Task: estimate the DFT (r2SCAN) result for SrCaSn6 (P-6m2, #187).
Answer: L* 88, color coordinate a* 1, CIELAB yellow-blue coordinate b* 4 and C* 4

Q: What does SOGGA give for AlIn3Se4 (Pm-3m, #221) (remark: doubtful: the cell and its end members may not have kept one structure)?
A: The mixing enthalpy with respect to Fm-3m InSe and Fm-3m AlSe is 35.74 meV atom⁻¹.

Q: What does r2SCAN+SOC give for n-type carriers in AgInTeS (Cc, #9) (remark: The undoped crystal's own electrons and holes change the coefficient by 10 μV/K or more up to 10¹⁸ per cm³ at 900 K, and the second set's often at heavier doping and lower temperature too. Those values hang on the gap, and on giving electrons and holes the same relaxation time. r2SCAN usually makes a gap too narrow. HSE06 gives these bands a gap of 1.09 eV)?
A: The 600 K Seebeck coefficient when doped to 1e+18 carriers per cubic centimeter is -301 uV/K, the 600 K Seebeck coefficient when doped to 1e+19 carriers per cubic centimeter is -132 uV/K and the 600 K Seebeck coefficient when doped to 1e+20 carriers per cubic centimeter is -45 uV/K.

Q: What does SCAN+rVV10 give for WRe2S5Te (Cm, #8)?
A: The formation energy per atom is -0.4 eV atom⁻¹.